Calculated properties

Formula  Space group  Theory  Result
Li4CuV5O15Cl  P4  r2SCAN+U  principal component of the electric field gradient at the lithium site -0.22 ×10²¹ V/m²; (Vxx − Vyy)/Vzz at the Li site 0.57; Li quadrupolar coupling constant CQ (absolute value) 0.212 MHz; Li NQR frequency ν_NQR (highest line) 0.112 MHz; principal component of the electric field gradient at the copper site -21.6 ×10²¹ V/m²; (Vxx − Vyy)/Vzz at the Cu site 0.00
Pd2MgSrSi2  P-3m1  r2SCAN  principal component of the electric field gradient at the silicon site 2.09 ×10²¹ V/m²; (Vxx − Vyy)/Vzz at the Si site 0.00
Ni6HfSc5  Immm  r2SCAN  principal component of the electric field gradient at the hafnium site 1.30 ×10²¹ V/m²; (Vxx − Vyy)/Vzz at the Hf site 0.19; Hf quadrupolar coupling constant CQ (absolute value) 106 MHz; Hf NQR frequency ν_NQR (highest line) 22.6 MHz
Pt5NiCr2  Pbam  r2SCAN  principal component of the electric field gradient at the chromium site 0.76 ×10²¹ V/m²; (Vxx − Vyy)/Vzz at the Cr site 0.13; Cr quadrupolar coupling constant CQ (absolute value) 2.74 MHz; Cr NQR frequency ν_NQR (highest line) 1.38 MHz; principal component of the electric field gradient at the nickel site 2.79 ×10²¹ V/m²
LaIn6Sn  Cmmm  r2SCAN  principal component of the electric field gradient at the lanthanum site 5.94 ×10²¹ V/m²; (Vxx − Vyy)/Vzz at the La site 0.01; La quadrupolar coupling constant CQ (absolute value) 29.6 MHz; La NQR frequency ν_NQR (highest line) 6.34 MHz; principal component of the electric field gradient at the tin site -14.7 ×10²¹ V/m²; (Vxx − Vyy)/Vzz at the Sn site 0.06
Al3Zr4Y2C3  C2/c  r2SCAN  principal component of the electric field gradient at the yttrium site 4.71 ×10²¹ V/m²; (Vxx − Vyy)/Vzz at the Y site 0.11
Er2LaNa3Te6  C2/m  r2SCAN+rVV10  principal component of the electric field gradient at the lanthanum site 1.55 ×10²¹ V/m²; (Vxx − Vyy)/Vzz at the La site 0.17; La quadrupolar coupling constant CQ (absolute value) 7.73 MHz; La NQR frequency ν_NQR (highest line) 1.65 MHz
Ti2Se2S  R-3m  r2SCAN+rVV10  principal component of the electric field gradient at the titanium site -1.18 ×10²¹ V/m²; (Vxx − Vyy)/Vzz at the Ti site 0.00; Ti quadrupolar coupling constant CQ (absolute value) 7.04 MHz; Ti NQR frequency ν_NQR (highest line) 1.51 MHz; principal component of the electric field gradient at the selenium site -3.05 ×10²¹ V/m²; (Vxx − Vyy)/Vzz at the Se site 0.00
ZrSc2N2  R-3m  r2SCAN  principal component of the electric field gradient at the scandium site -0.13 ×10²¹ V/m²; (Vxx − Vyy)/Vzz at the Sc site 0.00; Sc quadrupolar coupling constant CQ (absolute value) 0.682 MHz; Sc NQR frequency ν_NQR (highest line) 0.146 MHz; principal component of the electric field gradient at the zirconium site 0.00 ×10²¹ V/m²; principal component of the electric field gradient at the nitrogen site 0.23 ×10²¹ V/m²
Cs4MnSbCl12  P4/mmm  r2SCAN+U+rVV10  principal component of the electric field gradient at the cesium site -2.31 ×10²¹ V/m²; (Vxx − Vyy)/Vzz at the Cs site 0.44; Cs quadrupolar coupling constant CQ (absolute value) 0.192 MHz; Cs NQR frequency ν_NQR (highest line) 0.040 MHz; principal component of the electric field gradient at the manganese site 6.84 ×10²¹ V/m²; (Vxx − Vyy)/Vzz at the Mn site 0.00
Pt2Sc2O7  Fd-3m  r2SCAN  principal component of the electric field gradient at the scandium site -3.19 ×10²¹ V/m²; (Vxx − Vyy)/Vzz at the Sc site 0.00; Sc quadrupolar coupling constant CQ (absolute value) 17.0 MHz; Sc NQR frequency ν_NQR (highest line) 3.64 MHz
BaMgBi3  Pbcm  r2SCAN+rVV10  principal component of the electric field gradient at the barium site 2.36 ×10²¹ V/m²; (Vxx − Vyy)/Vzz at the Ba site 0.13; Ba quadrupolar coupling constant CQ (absolute value) 13.4 MHz; Ba NQR frequency ν_NQR (highest line) 6.74 MHz; principal component of the electric field gradient at the magnesium site 1.62 ×10²¹ V/m²; (Vxx − Vyy)/Vzz at the Mg site 0.09
CdCuCl4  C2/c  r2SCAN+U+rVV10  principal component of the electric field gradient at the copper site -14.9 ×10²¹ V/m²; (Vxx − Vyy)/Vzz at the Cu site 0.15; Cu quadrupolar coupling constant CQ (absolute value) 79.1 MHz; Cu NQR frequency ν_NQR (highest line) 39.7 MHz; principal component of the electric field gradient at the cadmium site -5.47 ×10²¹ V/m²; (Vxx − Vyy)/Vzz at the Cd site 0.31
Ag3Br2Cl  P3m1  r2SCAN+rVV10  principal component of the electric field gradient at the chlorine site -1.50 ×10²¹ V/m²; (Vxx − Vyy)/Vzz at the Cl site 0.00; Cl quadrupolar coupling constant CQ (absolute value) 2.97 MHz; Cl NQR frequency ν_NQR (highest line) 1.48 MHz
AgZn2GaSe4  I-42m  r2SCAN  principal component of the electric field gradient at the silver site 2.38 ×10²¹ V/m²; (Vxx − Vyy)/Vzz at the Ag site 0.00; principal component of the electric field gradient at the zinc site 1.15 ×10²¹ V/m²; (Vxx − Vyy)/Vzz at the Zn site 0.00; Zn quadrupolar coupling constant CQ (absolute value) 3.40 MHz; Zn NQR frequency ν_NQR (highest line) 1.02 MHz
BeEu3O5  Pnma  r2SCAN  principal component of the electric field gradient at the beryllium site -0.23 ×10²¹ V/m²; (Vxx − Vyy)/Vzz at the Be site 0.48; Be quadrupolar coupling constant CQ (absolute value) 0.291 MHz; Be NQR frequency ν_NQR (highest line) 0.151 MHz